Simulation summary

When CaF2 (No. 26) is calculated with PET-MAD-S 1.6 (machine-learned potential), the unit cell volume (6 atoms) is 84.48 Å³.
We ran r2SCAN on CmWN3 (No. 40) and found that its unit-cell volume is 310.8 Å³ and its number of atoms in the cell is 20.
When Mg2SiSe4 (Fd-3m) is calculated with SevenNet-0 (machine-learned potential), the volume of the conventional unit cell (Z = 8) is 1284 Å³.
When Rb2SnCl6 (No. 148) is calculated with PET-OMat-S (machine-learned potential), the volume of the unit cell (hexagonal axes) is 858.6 Å³, the number of formula units Z is 3 and the volume per atom is 31.80 Å³.
When ScSbTe3 (No. 9) is calculated with PBE, the unit-cell volume is 696.6 Å³ and the number of atoms in the cell is 20.
When GeHfO3 (No. 221) is calculated with r2SCAN, the volume of the conventional unit cell (Z = 1) is 67.88 Å³.
We ran r2SCAN+rVV10 on CaGe2P2 (No. 166) and found that its cell volume V (hexagonal axes) is 306.2 Å³, its number of formula units Z is 3 and its volume per atom is 20.41 Å³.
We ran r2SCAN+rVV10 on LiNi2Cu3 (No. 99) and found that its unit cell volume is 132.1 Å³, its number of formula units Z is 2 and its volume per atom is 11.01 Å³.
We ran LDA on Al8Sn (No. 139) and found that its unit cell volume (18 atoms) is 303.6 Å³.
We ran r2SCAN on CaPtGe2 (No. 71) and found that its volume of the unit cell is 629.8 Å³, its number of formula units Z is 8 and its volume per atom is 19.68 Å³.
When RuB3 (P-6m2) is calculated with r2SCAN, the volume of the unit cell is 32.88 Å³ and the number of atoms in the cell is 4.
We ran PET-OMat-S (machine-learned potential) on MgAgAs-type LuPtSb and found that its unit cell volume (12 atoms) is 278.4 Å³.
We ran HSE06 on TlHfS2F (No. 11) and found that its unit cell volume is 243.9 Å³, its number of formula units Z is 2 and its volume per atom is 24.39 Å³.
We ran MACE-MPA-0 (machine-learned potential) on ZrW2Mo2C5 (No. 156) and found that its volume of the conventional unit cell (10 atoms) is 108.3 Å³.
When zircon-type LuPO4 is calculated with PBE, the volume of the conventional unit cell is 284.6 Å³ and the number of atoms in the cell is 24.
We ran r2SCAN on CrB-type YGe (Cmcm) and found that its cell volume (8 atoms) is 181.7 Å³.
When PdAu2 (No. 166) is calculated with EAM (force field), the unit-cell volume (hexagonal axes) is 292.6 Å³ and the number of formula units Z is 6.
We ran rVV10 on C14H12F4I2N2 (No. 14) and found that its unit cell volume (Z = 2) is 787.8 Å³.
When Mg5RhZn (No. 123) is calculated with AM05, the unit cell volume (7 atoms) is 137.3 Å³.
We ran PET-OMat-S (machine-learned potential) on SnSi (No. 4) and found that its conventional cell volume is 292.0 Å³ and its number of formula units Z is 6.
When AlB3P2Sb2 (No. 35) is calculated with r2SCAN, the volume of the conventional unit cell is 272.7 Å³ and the number of atoms in the cell is 16.
We ran MS2 on diamond cubic Sn and found that its volume of the unit cell is 276.9 Å³ and its number of atoms in the cell is 8.
When PrTaO4 (P21/c) is calculated with HSE06, the volume of the unit cell is 322.1 Å³ and the number of formula units Z is 4.
We ran r2SCAN+rVV10 on Ga2GeI8 (No. 12) and found that its unit cell volume (Z = 2) is 905.5 Å³ and its volume per atom is 41.16 Å³.